First-principles data

We ran AM05 on Tl2TeI6 [P21/c, monoclinic] and found that its formation energy is -0.35 eV per atom.
When the (110) sulvanite-type Cu3TaTe4 surface (outermost layer half a layer of Cu2Te2, subsurface CuTaTe2, from the bulk band edges) is calculated with r²SCAN+rVV10, the surface electron affinity is 3.34 eV.
When SrMo2O5(SeO3)2 [P-1, triclinic] is calculated with r²SCAN+rVV10, the gap slope with pressure is -94.0 meV/GPa, the computed gap slope with log volume is 3.07 eV, the computed least direct gap slope with log volume is 2.89 eV and the hydrostatic bulk modulus is 32.7 GPa.
When ZnPdGaO4 [C2/m, monoclinic] (T/K = 300) is calculated with r2SCAN, the lattice thermal conductivity (a) is 9.3 W/(m K), the lattice thermal conductivity (b) is 8.5 W/(m K) and the lattice thermal conductivity (c) is 8.5 W/(m K).
When Ba5Ge2Sb [I4/mcm, tetragonal] is calculated with r2SCAN, the elastic constant (C11) is 55.9 GPa, the elastic constant (C12) is 16.3 GPa, the elastic constant (C13) is 17.8 GPa, the elastic constant (C33) is 37.3 GPa, the elastic constant (C44) is 18.4 GPa and the elastic constant (C66) is 19.7 GPa.
When a (10-10) film of MgSc2SnO6 (about 9 Å thick (on the ordered crystal's own axes), with In for the outermost Sc) is calculated with HSE06, the electron affinity is 4.46 eV.
We ran r²SCAN with HSE06 band edges on a vacancy on the O sublattice (VO) in CaH2P2O7 [C2/c, monoclinic] (8f (0.09, 0.24, 0.6), growth conditions giving the lowest defect formation energy) (remark: further charges may be stable) and found that its formation energy with Fermi level at valence band top (charge +2) is -3.48 eV, its formation energy with Fermi level at valence band top (charge +1) is 0.03 eV and its formation energy with Fermi level at valence band top (charge 0) is 2.42 eV.
We ran r2SCAN on TiWMnFe [F-43m] and found that its electrons per atom (filled shells, Fe 3d) is 6.8 and its band centre from the Fermi level (filled shells, Fe 3d) is -2.35 eV.
We ran HSE06 + spin-orbit coupling on electrons in Li3P7 [P212121] and found that its Seebeck coefficient at 600 K (doping 1e+18 per cm³) is -722 μV/K, its Seebeck coefficient at 600 K (doping 1e+19 per cm³) is -524 μV/K, its Seebeck coefficient at 600 K (doping 1e+20 per cm³) is -328 μV/K and its Seebeck coefficient at 600 K (doping 1e+21 per cm³) is -140 μV/K.
We ran HSE06 + spin-orbit coupling on electrons in SrTi4(PO4)6 [R-3, rhombohedral] (remark: The electrons are so heavy that they may hop rather than move in bands, which the calculation assumes) and found that its highest power factor over relaxation time (300 K) is 3.1 ×10¹⁰ W/(m K² s), its highest power factor over relaxation time (600 K) is 3.4 ×10¹⁰ W/(m K² s) and its highest power factor over relaxation time (900 K) is 3.4 ×10¹⁰ W/(m K² s).
We ran r2SCAN on Cm2(CN2)3 [C2/m] and found that its sizes of spin moments (with spin-orbit coupling, Cm) is 6.28 μB.
We ran r²SCAN+rVV10 on Ta2PdSe4S2 [C2/m, monoclinic] and found that its mean interband ε2 from 800 to 2500 nm is 4.9.